Simulation summary

According to r2SCAN, the monoclinic WO3 (010) surface (P2_1/c) (terminated by half a layer of O, with half a layer of O and W2O3 beneath, from the bulk band edges) has a surface ionization potential (IP) of 8.25 eV.
According to r2SCAN with HSE06 band edges, Li on Sr's site in SrSc2S4 (Pnma) (remark: further charges may be stable) has a number of unpaired electrons (q = 0) of 1 and a number of unpaired electrons (q = -1) of 0.00.
According to r2SCAN, Hg2(CN2)Cl2 (P2_1/c) has a ΔHf of -0.11 eV per atom.
At the r2SCAN level, Ge2Si3 (R3m) shows a lowest q = 0 optical phonon frequency ν_opt (minus sign if imaginary) of 63.51 cm-1, a directionally averaged lattice thermal conductivity κL at room temperature of 77.28 W/(m·K), a κL perpendicular to c at room temperature of 86.52 W/(m·K), a c-axis lattice thermal conductivity at room temperature of 58.80 W/(m·K) and an isotopically pure lattice thermal conductivity κ_pure at room temperature, averaged over x, y and z of 93.71 W/(m·K).
At the r2SCAN+rVV10 level, YAuZnIn (F-43m) (lattice fixed to that of ScAuZnIn) shows a calculated Eg of 0.00 eV.
According to r2SCAN, ScCo2C (P6222) has an average volume per atom of 11.3 Å3/atom.
According to r2SCAN+rVV10, CsHoSiS4 (P2_12_12_1) has a mh* (∥ b) of 1.0 mₑ and a m*h,a of 2.9 mₑ.
According to r2SCAN+U, K2ZnMnCl6 (R-3) has a valence-band separation Ev1 − Ev2 within the VBM spin channel of 0.38 eV.
According to HSE06, an oxygen-on-arsenic antisite in Ba3(BO3)As (P6_3/mmc) has a transition level ε(0/+) measured from the VBM of 1.32 eV, a donor ionization energy (0/+) of 0.98 eV, an acceptor ionization energy (−/0) of 1.97 eV and a transition level ε(−/0) measured down from the CBM of 0.32 eV.
According to r2SCAN+DMFT at 600 K with a fixed double counting, paramagnetic, AcCo2Si2 (I4/mmm) (double counting: fixed, bands: r2scan, kelvin: 600) has a paramagnetic DMFT band gap of 0.0 eV, a m*/m_band (DMFT) of 1.38, a maximum single-axis long-lived local moment of the paramagnetic phase from DMFT of 0.26 μB and a largest DMFT instantaneous local moment m_inst along the spin quantisation axis of 1.34 μB.
According to the study of doping limits (r2SCAN, against HSE06's band edges), AlSiCN (Pmn2_1) has a p-type doping limit relative to the valence band maximum of 0.62 eV, an n-type doping limit below the conduction band minimum of 0.43 eV and a larger of the n-type and p-type doping limits of 0.62 eV.
At the r2SCAN level, Mg5Ag3 (I4/mcm) shows a net spin moment of 0.00 μ_B/atom.
According to r2SCAN, Fe5Ni4 (I4/mmm) has a reflectivity at 450 nm of 60 %, a reflectivity at 550 nm of 65 %, a reflectivity at 633 nm of 64 % and a reflectivity at 650 nm of 64 %.
According to r2SCAN, Sc3Sb2Se (Immm) has a minimum scandium–selenium bond distance d_min of 2.81 Å and a minimum scandium–antimony bond distance d_min of 2.89 Å.
According to r2SCAN+U, Ti3NbO8 (Cmc2_1) has an electron effective mass m* of 5.30 mₑ.
At the r2SCAN level, Y3Ni8Zn (R3m) shows an interband ε2 at 0.5 eV of 72, an interband ε2 at 0.75 eV of 70, an interband ε2 at 1 eV of 44, an interband ε2 at 1.25 eV of 38, an interband ε2 at 1.5 eV of 30 and an interband ε2 at 2 eV of 20.
At the r2SCAN level, Nb4Mn3Ru (Pmmm) shows a Nb 4d partial density of states at the Fermi level per eV per Nb atom of 0.31, a Mn 3d partial density of states at the Fermi level per eV per Mn atom of 0.34 and a Ru 4d partial density of states at the Fermi level per eV per Ru atom of 0.28.
At the r2SCAN+rVV10 level, amorphous Si0.86Mg0.14O1.353N0.338 (remark: a learned potential made the glass) shows a density d of 2.57 g/cc.
According to HSE06, Cs4Pa3Ge4O17 (C2/m) has a calculated min. direct gap of 0.18 eV.
According to TM, AlAg3 (Pm-3m) has a near-Fermi-level density of states (DOS, window half-width ≈ 0.2 eV) of 0.295 states/eV per atom and a Fermi velocity averaged over the Fermi surface of 11.85 10⁵ m/s.
At the r2SCAN+rVV10 shifted to the HSE06 gap level, Cs2MnVS4 (Fddd) shows a calculated excess of the optical onset over the energy gap of 0.34 eV, an optical absorption edge at 10 μm⁻¹ (direct transitions only) of 2.25 eV, an α at 589 nm (direct transitions only) of 0.00 per μm and a theoretical maximum power conversion efficiency of a 0.5 μm thick solar cell from direct absorption of 10.3 %.
At the r2SCAN+rVV10 level, La4AuSe3 (P2/c) shows a calculated band gap including spin-orbit coupling of 0.00 eV.
At the GW (G0W0@r2SCAN) level, Si7Ge9 (P3m1) (uniaxially strained by +2.4% along [0001]) shows a calculated smallest valence-to-conduction band gap at the same k-point of 1.199 eV.
At the r2SCAN+U level, Rb2NaCrO4 (P2_1) shows an effective mass of electrons normal to the (100) plane of 12 mₑ and an effective electron mass in the b direction of 16 mₑ.
At the r2SCAN level, Mg9Si5 (R-3c) shows a ⟨V_Bader⟩(Mg) of 6.8 Å3 and a ⟨V_Bader⟩(Si) of 41.6 Å3.
At the HISS level, TiPd7 (Fm-3m) (remark: without LO-TO splitting) shows a highest phonon wavenumber at q = 0 (without LO–TO splitting) of 240 cm-1.
At the r2SCAN+rVV10 level, SnSiS3 (P2_1/c) shows an average volume per atom of 24.1 Å3/atom.
According to r2SCAN, YPt2Ge (Pnma) has a CIELAB lightness L* of 78, a CIELAB red-green coordinate a* of 0.00, a b* value of 3 and a metric chroma C*ab of 3.
According to r2SCAN, Tm5Pt3 (P6_3/mcm) has a minimum thulium–platinum bond distance d_min of 2.87 Å.
At the r2SCAN level, NaCu3TiSe4 (P-43m) shows an electron effective mass mn* (density of states) of 3.9 mₑ, an effective conduction band density of states (300 K) of 2e+20 per cm³, a ΔE to next CB of 0.23 eV, an effective mass of holes of 0.88 mₑ, a DOS effective mass m*_DOS (holes) of 2.1 mₑ and a VB effective density of states at room temperature of 7.4e+19 per cm³.
According to r2SCAN, SrCeHf2O7 (Imma) has a ρ_calc of 7.66 g/cc, a decomposition energy (negative if stable) of 48 meV/atom and a cohesive energy of 7.15 eV per atom.
According to r2SCAN with HSE06 band edges, a vanadium-on-zinc antisite in BaZn3V2O8(OH)2 (R-3m) (growth conditions giving the lowest defect formation energy) (remark: By its imaginary polar vibration the perfect crystal would distort at 0 K, and these numbers are for the undistorted form) has a formation energy (charge +3, Fermi level at VBM) of -5.70 eV, a formation energy (charge +2, Fermi level at VBM) of -4.22 eV, a formation energy (charge +1, Fermi level at VBM) of -2.17 eV, a formation energy (charge 0, Fermi level at VBM) of 1.14 eV and a formation energy (charge -1, Fermi level at VBM) of 5.17 eV.